Simulation summary

La2O(CN2)2 (#15), hole carriers by HSE06 + SOC -> Seebeck coefficient at 300 K (doping 1e+18 per cm³) 677 μV/K, Seebeck coefficient at 300 K (doping 1e+19 per cm³) 479 μV/K, Seebeck coefficient at 300 K (doping 1e+20 per cm³) 284 μV/K, Seebeck coefficient at 300 K (doping 1e+21 per cm³) 111 μV/K
CsNa3P4O12·4H2O (Imm2), holes by r2SCAN + SOC (remark: The holes are so heavy that they may hop rather than move in bands, which the calculation assumes) -> Seebeck coefficient at 300 K (doping 1e+18 per cm³) 762 μV/K, Seebeck coefficient at 300 K (doping 1e+19 per cm³) 563 μV/K, Seebeck coefficient at 300 K (doping 1e+20 per cm³) 364 μV/K, Seebeck coefficient at 300 K (doping 1e+21 per cm³) 155 μV/K